compound & space group & method & result \\
\hline
NbZrSi & No. 139 & r²SCAN & nearest neighbours (Nb–Nb) 2.71 Å; nearest neighbours (Nb–Si) 2.75 Å; nearest neighbours (Zr–Si) 2.79 Å \\
InLa₄Cl₅ & No. 12 & r2SCAN+rVV10 & nearest neighbours (La–Cl) 2.88 Å; nearest neighbours (La–In) 3.11 Å \\
SrMnIrO6 & P312 & r2SCAN+U & nearest neighbours (Mn–O) 1.90 Å; nearest neighbours (Ir–O) 1.93 Å; nearest neighbours (Sr–O) 2.51 Å \\
Pd₄Mg₂Sr₃ & No. 12 & r²SCAN & nearest neighbours (Mg–Pd) 2.61 Å; nearest neighbours (Sr–Pd) 3.09 Å \\
SrMgAsBr & R-3m & r2SCAN+rVV10 & nearest neighbours (Mg–As) 2.68 Å; nearest neighbours (Sr–Br) 3.02 Å \\
Sn₂Au₂Ca & No. 129 & r²SCAN & nearest neighbours (Au–Sn) 2.63 Å; nearest neighbours (Ca–Sn) 3.45 Å \\
PuAcTe₂ & No. 166 & r2SCAN+rVV10 & nearest neighbours (Pu–Te) 3.18 Å; nearest neighbours (Ac–Te) 3.33 Å \\
Cs5IBr4 & I4/mmm & r2SCAN+rVV10 & nearest neighbours (Cs–Br) 3.58 Å; nearest neighbours (Cs–I) 3.67 Å \\
CaAgRb₂Cl₆ & No. 123 & r2SCAN+rVV10 & nearest neighbours (Ag–Cl) 2.49 Å; nearest neighbours (Ca–Cl) 2.61 Å; nearest neighbours (Rb–Cl) 3.58 Å \\
SnAlAg & No. 2 & r²SCAN & nearest neighbours (Ag–Al) 2.68 Å; nearest neighbours (Ag–Sn) 2.96 Å \\
InCuAu₂ & No. 59 & r²SCAN & nearest neighbours (Au–Cu) 2.81 Å; nearest neighbours (Au–In) 2.83 Å \\
CuV₂Sb₃ & No. 115 & r²SCAN & nearest neighbours (Cu–Sb) 2.62 Å; nearest neighbours (V–Sb) 2.79 Å \\
VNaCs₂O₄ & No. 11 & r²SCAN & nearest neighbours (V–O) 1.71 Å; nearest neighbours (Na–O) 2.32 Å; nearest neighbours (Cs–O) 3.04 Å \\
congolite (Fe₃B₇O₁₃Cl) & - & r2SCAN+U & nearest neighbours (B–O) 1.37 Å; nearest neighbours (Fe–O) 2.02 Å; nearest neighbours (Fe–Cl) 2.54 Å \\
PuHgBi₂O₈ & No. 65 & r²SCAN & nearest neighbours (Pu–O) 1.97 Å; nearest neighbours (Hg–O) 2.08 Å; nearest neighbours (Bi–O) 2.29 Å \\
Ca2AgNi2V3O12 & I41/acd & r2SCAN+U & nearest neighbours (V–O) 1.71 Å; nearest neighbours (Ni–O) 2.06 Å; nearest neighbours (Ca–O) 2.41 Å; nearest neighbours (Ag–O) 2.51 Å \\
Mg2Pd2Zn15 & R-3m & r²SCAN & nearest neighbours (Zn–Zn) 2.52 Å; nearest neighbours (Pd–Zn) 2.64 Å; nearest neighbours (Mg–Pd) 2.82 Å \\
olivine-type InLiSiO₄ & - & r²SCAN & nearest neighbours (Si–O) 1.61 Å; nearest neighbours (In–O) 2.11 Å; nearest neighbours (Li–O) 2.15 Å \\
Na3YBi2Se6 & C2/m & r2SCAN+rVV10 & nearest neighbours (Y–Se) 2.88 Å; nearest neighbours (Bi–Se) 2.93 Å; nearest neighbours (Na–Se) 2.99 Å \\
Cm₂H₄Te & No. 166 & r²SCAN & nearest neighbours (Cm–H) 2.28 Å; nearest neighbours (Cm–Te) 3.18 Å \\
Mo₂V₆Ti & No. 12 & r²SCAN & nearest neighbours (V–Mo) 2.57 Å; nearest neighbours (V–V) 2.60 Å; nearest neighbours (Ti–Mo) 2.70 Å \\
In₄Se₃S & No. 186 & r2SCAN+rVV10 & nearest neighbours (In–S) 2.55 Å; nearest neighbours (In–Se) 2.63 Å \\
CsCmPo2 & R-3m & r2SCAN+rVV10 & nearest neighbours (Cm–Po) 3.23 Å; nearest neighbours (Cs–Po) 3.85 Å \\
In₆HfY & No. 123 & r²SCAN & nearest neighbours (Hf–In) 3.15 Å; nearest neighbours (In–In) 3.15 Å; nearest neighbours (Y–In) 3.22 Å \\
Sn₃CoFe₂ & No. 65 & r²SCAN & nearest neighbours (Co–Sn) 2.65 Å; nearest neighbours (Fe–Fe) 2.65 Å; nearest neighbours (Fe–Sn) 2.65 Å \\
Tc₂RaO₈ & No. 12 & r²SCAN & nearest neighbours (Tc–O) 1.70 Å; nearest neighbours (Ra–O) 2.83 Å \\
EuCs₂I₂Cl₂ & No. 139 & r2SCAN+rVV10 & nearest neighbours (Eu–Cl) 2.79 Å; nearest neighbours (Eu–I) 3.21 Å; nearest neighbours (Cs–Cl) 3.75 Å \\
Zn₇Ni₅Y & No. 44 & r²SCAN & nearest neighbours (Ni–Zn) 2.43 Å; nearest neighbours (Ni–Ni) 2.45 Å; nearest neighbours (Y–Zn) 2.81 Å \\
Pt₄Sc₄La₅ & No. 87 & r²SCAN & nearest neighbours (Sc–Pt) 2.68 Å; nearest neighbours (La–Pt) 3.18 Å \\
CsGeON & No. 29 & r²SCAN & nearest neighbours (Ge–O) 1.74 Å; nearest neighbours (Ge–N) 1.86 Å; nearest neighbours (Cs–O) 2.83 Å \\
BaAl2As2 & P21/c & r2SCAN+rVV10 & nearest neighbours (Al–As) 2.50 Å; nearest neighbours (Ba–As) 3.25 Å \\
Nb₄B₃C₂ & No. 63 & r²SCAN & nearest neighbours (B–B) 1.80 Å; nearest neighbours (Nb–C) 2.12 Å; nearest neighbours (Nb–B) 2.35 Å \\